1. monoclinic C8H7ClO2 (space group P2_1/c, No. 14): DFT (r2SCAN) r2SCAN band gap without spin-orbit coupling 4.47 eV
2. monoclinic SrCa2SnS4 (space group P2/m, No. 10): DFT (r2SCAN) r2SCAN band gap without spin-orbit coupling 2.07 eV
3. Ba3Ta2S8 (space group R-3m): DFT (r2SCAN) r2SCAN band gap without spin-orbit coupling 2.58 eV
4. rhombohedral Tl2BaTe2 (space group R-3m, No. 166): DFT (r2SCAN) r2SCAN band gap without spin-orbit coupling 1.60 eV